| compound | space group | method | result |
|---|---|---|---|
| rhombohedral Ag1 Cl6 Na1 | R-3 | DFT-PBEsol | unit cell volume (hexagonal axes, Z = 3) 576.0 Å³; volume per atom 24.00 Å³ |
| BiNbO4 | I41/a | DFT-PBEsol | unit cell volume (Z = 4) 317.1 Å³ |